| formula | symmetry | method | maximum altermagnetic spin splitting [eV] | mean altermagnetic band splitting [eV] | altermagnetic (AM) stabilisation energy ΔE = min(E_non-AM) − min(EAM) [meV per magnetic atom] |
|---|---|---|---|---|---|
| VCoSiO5 | Cc | r2SCAN+U | 0.36 | 0.082 | 1.5 |